Simulation summary

r²SCAN+rVV10 gives MgGeS₃ (C2/m) a volume of the unit cell of 438.8 Å³, a number of atoms in the cell of 20 and a volume per atom of 21.94 Å³.
DFT-PBEsol predicts that Hf2HgBBi2 (C2/m) has a volume of the unit cell (Z = 2) of 279.2 Å³.
PET-OMAD-S (machine-learned potential) gives cubic Laves phase SrPd2 (Fd-3m) a volume of the unit cell of 470.2 Å³ and a number of atoms in the cell of 24.
DFT-PBEsol predicts that CsNaLi₂Sn₂S₄ (Cm) has a volume of the unit cell of 530.9 Å³ and a number of formula units Z of 2.
r²SCAN+U gives Li2CrO3 (P6122) a volume of the unit cell of 355.7 Å³, a number of formula units Z of 6 and a volume per atom of 9.880 Å³.
HSE12 predicts that Pt₂B (Pnnm) has a volume of the unit cell of 77.43 Å³ and a number of formula units Z of 2.
MACE-MPA-0+D3(BJ) (machine-learned potential) predicts that Hf₅Zr₃N₈O₄ (Imm2) has a volume of the unit cell (40 atoms) of 699.1 Å³.
vdW-DF-C09 gives MnBi₂FeO₆ (R-3) a volume of the unit cell (hexagonal axes) of 347.6 Å³ and a number of atoms in the cell of 30.
DFT-PBEsol gives HfTi₂GeO₈ (Cmm2) a volume of the unit cell of 255.6 Å³, a number of formula units Z of 2 and a volume per atom of 10.65 Å³.
MACE-MPA-0 (machine-learned potential) gives chalcopyrite AgFeSe₂ a volume of the unit cell (16 atoms) of 384.6 Å³.
SevenNet-0 (machine-learned potential) gives HfSnSiGeO₈ (I-4m2) a volume of the unit cell of 276.1 Å³, a number of atoms in the cell of 24 and a volume per atom of 11.51 Å³.
PET-OMAD-S+D3(BJ) (machine-learned potential) gives Mg2Al2Te2Se3 (C2/m) a volume of the unit cell (18 atoms) of 432.8 Å³.
DFT (r2SCAN) predicts that MnNb2O6 (Pbcn) has a volume of the unit cell of 420.8 Å³ and a number of formula units Z of 4.
rev-vdW-DF2 gives GaAlNAs (P3m1) a volume of the unit cell (Z = 1) of 68.42 Å³ and a volume per atom of 17.11 Å³.
DFT-PBE gives SnPSe₃ (P2₁/c) a volume of the unit cell (20 atoms) of 544.7 Å³ and a volume per atom of 27.23 Å³.
r²SCAN+rVV10 predicts that PdP₄S₆ (F-43m) has a volume of the unit cell of 1085 Å³ and a number of formula units Z of 4.
DFT (r2SCAN) gives ZrNi₂Si₂ (P4/nmm) a volume of the unit cell of 135.0 Å³, a number of formula units Z of 2 and a volume per atom of 13.50 Å³.
DFT (r2SCAN) gives RbMo₂₆Bi₄ (P4/mmm) a volume of the unit cell (Z = 1) of 582.5 Å³.
DFT (r2SCAN) predicts that Sr₈Ga₈O₁₉ (Cm) has a volume of the unit cell of 949.9 Å³ and a number of atoms in the cell of 70.
DFT (r2SCAN) gives anti-Ruddlesden–Popper Ba₄As₂O (I4/mmm) a volume of the unit cell of 462.1 Å³ and a number of formula units Z of 2.
DFT (r2SCAN) gives Ta₃Al (P6₃/mmc) a volume of the unit cell (8 atoms) of 140.5 Å³.
r²SCAN+rVV10 predicts that tetragonal scheelite BiVO₄ has a volume of the unit cell (24 atoms) of 301.6 Å³.
DFT-PBEsol predicts that YZrBi (P4/nmm) has a volume of the unit cell (Z = 2) of 154.5 Å³ and a volume per atom of 25.75 Å³.
DFT (r2SCAN) gives Ba3Ti2O7 (I4/mmm) a volume of the unit cell of 342.7 Å³ and a number of formula units Z of 2.